At the r2SCAN+rVV10 level, Ta2MoS6 [C2/m, #12] shows an absorption cross section per particle volume (C_abs/V) for a small sphere immersed in water, 400 to 700 nm of 13 μm²/μm³ and an absorption cross section per particle volume (C_abs/V) for a small sphere immersed in water, 700 to 1350 nm of 4.8 μm²/μm³.
According to r2SCAN, CuZn3Al12 [P4/mmm, #123] has an absorption cross section per particle volume (C_abs/V) for a small sphere immersed in water, 400 to 700 nm of 4.4 μm²/μm³ and an absorption cross section per particle volume (C_abs/V) for a small sphere immersed in water, 700 to 1350 nm of 1.1 μm²/μm³.
At the r2SCAN level, MnCoAl2 [P4/mmm, #123] shows an absorption cross section per particle volume (C_abs/V) for a small sphere immersed in water, 400 to 700 nm of 17 μm²/μm³ and an absorption cross section per particle volume (C_abs/V) for a small sphere immersed in water, 700 to 1350 nm of 7.0 μm²/μm³.
According to r2SCAN, La2Au3Al4Si [P-4m2, #115] has an absorption cross section per particle volume (C_abs/V) for a small sphere immersed in water, 400 to 700 nm of 16 μm²/μm³ and an absorption cross section per particle volume (C_abs/V) for a small sphere immersed in water, 700 to 1350 nm of 6.6 μm²/μm³.
According to r2SCAN, Ba3Rh7B2 [R-3m] has an absorption cross section per particle volume (C_abs/V) for a small sphere immersed in water, 400 to 700 nm of 19 μm²/μm³ and an absorption cross section per particle volume (C_abs/V) for a small sphere immersed in water, 700 to 1350 nm of 5.3 μm²/μm³.
At the r2SCAN level, ScRuRhSb [F-43m] shows an absorption cross section per particle volume (C_abs/V) for a small sphere immersed in water, 400 to 700 nm of 9.5 μm²/μm³ and an absorption cross section per particle volume (C_abs/V) for a small sphere immersed in water, 700 to 1350 nm of 3.3 μm²/μm³.
According to r2SCAN+rVV10, BiNiSe [P3m1, #156] has an absorption cross section per particle volume (C_abs/V) for a small sphere immersed in water, 400 to 700 nm of 15 μm²/μm³ and an absorption cross section per particle volume (C_abs/V) for a small sphere immersed in water, 700 to 1350 nm of 5.4 μm²/μm³.
According to r2SCAN, VMoB3 [Cmcm, #63] has an absorption cross section per particle volume (C_abs/V) for a small sphere immersed in water, 400 to 700 nm of 16 μm²/μm³ and an absorption cross section per particle volume (C_abs/V) for a small sphere immersed in water, 700 to 1350 nm of 3.9 μm²/μm³.
At the r2SCAN level, ScMg4Ga5 [P4/mmm, #123] shows an absorption cross section per particle volume (C_abs/V) for a small sphere immersed in water, 400 to 700 nm of 12 μm²/μm³ and an absorption cross section per particle volume (C_abs/V) for a small sphere immersed in water, 700 to 1350 nm of 1.7 μm²/μm³.
At the r2SCAN level, Zr3RhPdAuZn3 [P-6, #174] shows an absorption cross section per particle volume (C_abs/V) for a small sphere immersed in water, 400 to 700 nm of 14 μm²/μm³ and an absorption cross section per particle volume (C_abs/V) for a small sphere immersed in water, 700 to 1350 nm of 5.2 μm²/μm³.
At the r2SCAN level, Cu3Au4Zn2 [C2/m, #12] shows an absorption cross section per particle volume (C_abs/V) for a small sphere immersed in water, 400 to 700 nm of 28 μm²/μm³ and an absorption cross section per particle volume (C_abs/V) for a small sphere immersed in water, 700 to 1350 nm of 1.1 μm²/μm³.
At the r2SCAN level, SrLa2Sn2 [P4/mbm, #127] shows an absorption cross section per particle volume (C_abs/V) for a small sphere immersed in water, 400 to 700 nm of 16 μm²/μm³ and an absorption cross section per particle volume (C_abs/V) for a small sphere immersed in water, 700 to 1350 nm of 4.7 μm²/μm³.